trigonal TaSiC2 (P3m1, #156) by PBE → unit-cell volume (Z = 1) 50.06 Å³, volume per atom 12.51 Å³
Pd9Mg2Zn (P-3m1) by PET-MAD-S 1.6 (machine-learned potential) → unit-cell volume 179.0 Å³, number of formula units Z 1
monoclinic Hf3S4Se2 (C2/m, #12) by LDA → unit cell volume (18 atoms) 389.5 Å³
monoclinic ordered Bi4Te2.5Se0.5 (P2/m, #10) by PBE+D3(BJ) → volume of the unit cell (14 atoms) 464.7 Å³
monoclinic BaCu2InSe3S (Cm, #8) by PET-MAD-S 1.6 (machine-learned potential) → cell volume (Z = 2) 394.7 Å³
CN2S2Cl2 (Pbcm) by r2SCAN+D4 → conventional cell volume 538.2 Å³, number of atoms in the cell 28
rhombohedral NaScBi2O6 (sodium scandium bismuth oxide) (R3, #146) by r2SCAN → unit cell volume (hexagonal axes, 30 atoms) 421.0 Å³
antiperovskite Mn3GaC (Pm-3m, #221) by PBE → unit cell volume (Z = 1) 55.26 Å³
rhombohedral Li8HfO6 (lithium hafnium oxide) (R-3, #148) by PBE → unit cell volume (hexagonal axes, 45 atoms) 413.8 Å³, volume per atom 9.197 Å³
tetragonal TaNbO5 (tantalum niobium oxide) (I4mm, #107) by PBE → cell volume V 265.9 Å³, number of formula units Z 2, volume per atom 18.99 Å³
monoclinic In3PbBi intermetallic (P21/m, #11) by MS0 → volume of the conventional unit cell (10 atoms) 282.5 Å³, volume per atom 28.25 Å³
trigonal RbHg2UCl6 (rubidium mercury uranium chloride) (P-3m1, #164) by r2SCAN+rVV10 → conventional cell volume (10 atoms) 344.6 Å³
orthorhombic Cs2ZrPAs (Immm, #71) by PBE → cell volume (Z = 2) 415.5 Å³
orthorhombic lithium hydrogen selenide (Ama2, #40) by HSE06 → unit cell volume (Z = 4) 221.0 Å³
ScNbSi (Pnma) by r2SCAN → unit cell volume 220.0 Å³, number of atoms in the cell 12
tetragonal Ti4IrAg intermetallic (P4/mmm, #123) by vdW-DF2 → cell volume (6 atoms) 104.6 Å³, volume per atom 17.43 Å³